Task: estimate the DFT (PBEsol) result for Th2NAsO (space group P2/m).
Answer: cell volume V 193.7 Å³, number of atoms in the cell 10 and volume per atom 19.37 Å³

Task: estimate the r2SCAN meta-GGA result for AlGa3N4 (space group Amm2).
Answer: cell volume V 186.0 Å³ and number of formula units Z 2

Q: What does r2SCAN meta-GGA give for PdIn$_8$Sn$_2$ (space group C2/m, No. 12)?
A: The cell volume V (22 atoms) is 570.9 Å³.

Q: What does r2SCAN meta-GGA give for Ge$_3$WN$_4$ (space group P$\bar{3}$m1, No. 164)?
A: The cell volume V is 1014 Å³ and the number of formula units Z is 10.

Q: What does SevenNet-0 (machine-learned potential) give for Mg$_2$ZrCu (space group P4/mmm, No. 123) (remark: doubtful: it relaxed to a cell whose proportions differ from the given one's by over 8%)?
A: The cell volume V (Z = 1) is 72.60 Å³ and the volume per atom is 18.15 Å³.

Q: What does DFT-LDA give for CuAsS (space group P$\bar{3}$m1, No. 164)?
A: The cell volume V is 110.9 Å³, the number of formula units Z is 2 and the volume per atom is 18.48 Å³.

Q: What does HSE06 hybrid DFT give for AgAl$_5$Se$_5$S$_3$ (space group P$\bar{4}$3m, No. 215)?
A: The cell volume V is 1153 Å³, the number of formula units Z is 4 and the volume per atom is 20.59 Å³.

Q: What does DFT-LDA give for PbSnSeTe (space group R3m, No. 160)?
A: The cell volume V (hexagonal axes) is 344.4 Å³, the number of formula units Z is 3 and the volume per atom is 28.70 Å³.

Task: estimate the r2SCAN meta-GGA result for NaY(CO$_3$)$_2$ (space group P$\bar{6}$c2, No. 188).
Answer: cell volume V 244.4 Å³ and number of formula units Z 2

Q: What does MACE-MPA-0 (machine-learned potential) give for Sr$_2$TiNbO$_6$ (space group P4/mmm, No. 123)?
A: The cell volume V is 129.7 Å³ and the number of formula units Z is 1.

Task: estimate the r2SCAN meta-GGA result for Cu$_2$HgS$_2$ (space group C2, No. 5).
Answer: cell volume V (Z = 4) 394.4 Å³ and volume per atom 19.72 Å³

Task: estimate the DFT (PBEsol) result for Sr2HfSnO6 (space group P4/mmm).
Answer: cell volume V (Z = 1) 136.4 Å³ and volume per atom 13.64 Å³

Q: What does r2SCAN meta-GGA give for AgBiO3 (space group R-3)?
A: The cell volume V (hexagonal axes, 30 atoms) is 441.6 Å³.

Q: What does r2SCAN+SOC give for Sc$_2$NbZn (space group P4/mmm, No. 123)?
A: The cell volume V is 78.08 Å³ and the number of formula units Z is 1.

Q: What does DFT (PBE) give for SrBi$_2$O$_6$ (space group P$\bar{3}$1m, No. 162)?
A: The cell volume V (Z = 1) is 150.0 Å³.

Q: What does GFN1-xTB (tight binding) give for Ge$_2$Si$_3$ (space group Imm2, No. 44)?
A: The cell volume V (20 atoms) is 457.4 Å³.

Q: What does SevenNet-0 (machine-learned potential) give for Sr$_3$AsBi (space group Pmmn, No. 59)?
A: The cell volume V is 373.4 Å³ and the number of atoms in the cell is 10.

Q: What does PBEsol+D3(BJ) give for BaAlSnH (space group P3m1)?
A: The cell volume V (4 atoms) is 89.62 Å³ and the volume per atom is 22.40 Å³.

Task: estimate the optB86b-vdW result for Bi2Te3 (space group Pnma).
Answer: cell volume V (Z = 4) 689.8 Å³

Task: estimate the DFT (PBEsol) result for Ti$_3$Co$_2$Al$_3$ (space group P$\bar{6}$2m, No. 189).
Answer: cell volume V 114.3 Å³ and number of formula units Z 1

Task: estimate the r2SCAN+U result for CuMnRhO$_6$ (space group C2/c, No. 15).
Answer: cell volume V 365.0 Å³ and number of atoms in the cell 36

Q: What does HISS give for GeSb3 (space group R-3m)?
A: The cell volume V (hexagonal axes) is 686.5 Å³, the number of atoms in the cell is 24 and the volume per atom is 28.60 Å³.

Q: What does MACE-MPA-0 (machine-learned potential) give for BaSrZrTiO$_6$ (space group P4$_2$/mmc, No. 131)?
A: The cell volume V is 276.7 Å³, the number of formula units Z is 2 and the volume per atom is 13.84 Å³.

Task: estimate the r2SCAN meta-GGA result for Yb$_3$Ge$_5$ (space group P$\bar{6}$2m, No. 189).
Answer: cell volume V 171.1 Å³ and number of formula units Z 1